Simulation summary

Within r²SCAN, a (1 1 1)-oriented Na11Li5Ba14N6 surface (space group #216) (3 Na termination above 3 Li and, on the other side, Na termination above 3 Na) is found to have a mean surface energy of 0.21 J/m² and a mean tensile surface stress averaged over directions of 0.3 N/m. Ag3TaSe2S2 (space group #35) was studied in r²SCAN+rVV10, where its highest phonon frequency equals 391 cm-1, its highest longitudinal phonon frequency at gamma equals 391 cm-1, its mean phonon frequency equals 158 cm-1, its Debye temperature of the mean phonon frequency equals 303 K, its widest phonon gap equals 96 cm-1 and its zero point energy equals 29.4 meV/atom. Within r²SCAN + SOC, B2O3 (space group C2/m) is found to have a valence spin splitting of 0.00 meV, a valence spin splitting coefficient α of 0.00 eV Å, a conduction spin splitting of 0.00 meV and a conduction spin splitting coefficient α of 0.00 eV Å. Within r²SCAN, Li2PdH2 (space group #139) is found to have a plasma frequency of 3.28 eV, a rms Fermi velocity of 7.89 ×10⁵ m/s, a resistivity times mean free path of 37.4 ×10⁻¹⁶ Ω m², a lowest plasma frequency of 0.92 eV, a highest plasma frequency of 3.97 eV and a resistivity times mean free path along best axis of 25.6 ×10⁻¹⁶ Ω m².